{"formula": "SnGe", "sg": "P63/mmc", "case": "(0001) surface, 14.1 Å film, hydrogen-capped", "xc": "HSE", "surface EA [eV]": 4.3}
{"formula": "CaZrO3", "sg": "R-3c", "case": "(10-11) surface, ending in O over Zr, from the bulk band edges", "xc": "r²SCAN", "surface EA [eV]": 2.4}
{"formula": "Pb4SSeTe2", "sg": "C2/m", "case": "(010) surface, 8.8 Å film", "xc": "HSE", "surface EA [eV]": 3.4}
{"formula": "F6 Mg1 Pb1 (11-20)", "sg": "#148", "case": "5.3 Å slab", "xc": "r²SCAN", "surface EA [eV]": 6.5}
{"formula": "Au1 In1 Se2 (001)", "sg": "#121", "case": "Au termination above 2 Se, from the bulk band edges", "xc": "HSE", "surface EA [eV]": 4.0}
{"formula": "Al2 Ca2 O7 Si1 (001)", "sg": "#4", "case": "O termination above CaSiO, from the bulk band edges", "xc": "r²SCAN", "surface EA [eV]": 2.9}
{"formula": "monoclinic MnSO3·3H2O (10-1)", "case": "H (out of OH) termination above OH, OH, S, O (out of OH), H, O, Mn, OH2, O, O, OH2, Mn, O, H, OH, S, OH, OH, OH, OH, S, OH and H, from the bulk band edges", "xc": "HSE", "surface EA [eV]": 0.6}
{"formula": "Sc2TeSe2", "sg": "Immm", "case": "(001) surface, ending in half a plane of Te over Sc, from the bulk band edges", "xc": "r²SCAN+rVV10", "surface EA [eV]": 5.2}
{"formula": "CaPSe3", "sg": "P21/c", "case": "(110) surface, 9.0 Å film", "xc": "HSE", "surface EA [eV]": 4.8}
{"formula": "P2 S6 Sn2 (011)", "sg": "#14", "case": "SnS termination above 2 S, from the bulk band edges", "xc": "r²SCAN", "surface EA [eV]": 4.0}
{"formula": "Ca1 F4 H2 (010)", "sg": "#70", "case": "12.6 Å slab", "xc": "GGA-PBEsol", "surface EA [eV]": 1.5}
{"formula": "Ca1 Mo2 O4 (311)", "sg": "#227", "case": "2 O (out of 3 O) termination above O, from the bulk band edges", "xc": "r²SCAN+U", "surface EA [eV]": 1.2}
{"formula": "C26H36Cd2N2S6 (010)", "sg": "#2", "case": "H termination above Cd, from the bulk band edges", "xc": "HSE", "surface EA [eV]": 2.2}
{"formula": "ordered Ba0.5Ca1.5Ge (110)", "sg": "#26", "case": "8.6 Å slab", "xc": "HSE", "surface EA [eV]": 2.1}
{"formula": "Ba1 La2 O5 Pd1 (100)", "sg": "#127", "case": "La termination above 2 O, from the bulk band edges", "xc": "HSE", "surface EA [eV]": 0.2}
{"formula": "Ba(NO3)Cl", "sg": "Pnma", "case": "(101) surface, ending in Cl over Ba, from the bulk band edges", "xc": "r²SCAN", "surface EA [eV]": 3.8}
{"formula": "Al2 Ba1 Se4 (011)", "sg": "#66", "case": "2 Se termination above BaAl2, from the bulk band edges", "xc": "r²SCAN+rVV10", "surface EA [eV]": 2.9}
{"formula": "Ba2 Fe3 O8 Y1 (103)", "sg": "#123", "case": "a half-occupied layer of O termination above O and O, from the bulk band edges", "xc": "HSE", "surface EA [eV]": 2.9}
{"formula": "Cd1 I2 O2 Pb2", "sg": "#12", "case": "free-standing 2D crystal, 2 monolayers", "xc": "rVV10", "surface EA [eV]": 3.5}
{"formula": "double perovskite Ba2ZnMoO6 (111)", "case": "a half-occupied layer of Zn termination above BaO3, from the bulk band edges", "xc": "r²SCAN", "surface EA [eV]": 2.2}
{"formula": "I5 K2 Mn1 (100)", "sg": "#107", "case": "4.2 Å slab", "xc": "r²SCAN", "surface EA [eV]": 5.5}
{"formula": "Cd1 Hg2 S2 Se1 (110)", "sg": "#36", "case": "Hg2S2 termination above HgCdSeS, from the bulk band edges", "xc": "r²SCAN+rVV10", "surface EA [eV]": 5.0}
{"formula": "Cs2 Ge1 I4 (100)", "sg": "#139", "case": "8.7 Å slab", "xc": "HSEsol", "surface EA [eV]": 3.7}
{"formula": "Na1 S2 Sb1", "case": "thin (001)-oriented layer, roughly 11 Å in thickness, outermost Na sites occupied by Li", "xc": "HSEsol", "EA [eV]": 4.4}
{"formula": "ScAgSe2", "sg": "P-3m1", "case": "(10-10) surface, 16.7 Å film", "xc": "GGA-PBEsol", "surface EA [eV]": 4.8}
{"formula": "La2NiO4", "sg": "I4/mmm", "case": "(001) surface, ending in O over La, from the bulk band edges", "xc": "HSE", "surface EA [eV]": 1.9}
{"formula": "Ir2 O12 Y5 (11-2)", "sg": "#12", "case": "O termination above IrO4, from the bulk band edges", "xc": "r²SCAN", "surface EA [eV]": 4.4}
{"formula": "Sn2O3", "sg": "R-3", "case": "(0001) surface, ending in Sn over 3 O, from the bulk band edges", "xc": "HSE", "surface EA [eV]": 2.3}
{"formula": "Mo2S2SeTe", "sg": "Cm", "case": "sheet, 2 layers", "xc": "rev-vdW-DF2", "remark": "doubtful", "surface EA [eV]": 5.0}
{"formula": "Gd5 La3 O12 (101)", "sg": "#24", "case": "GdO termination above O and Gd2O2, from the bulk band edges", "xc": "HSE", "surface EA [eV]": 0.3}
{"formula": "Ca1 Sn1 Sr2 Te4 (001)", "sg": "#10", "case": "a half-occupied layer of SrSn termination above 2 Te, from the bulk band edges", "xc": "HSE", "surface EA [eV]": 1.3}
{"formula": "InAlTe3", "sg": "Cc", "case": "(010) surface, 19.3 Å film", "xc": "r²SCAN+D3(BJ)-ATM", "surface EA [eV]": 4.1}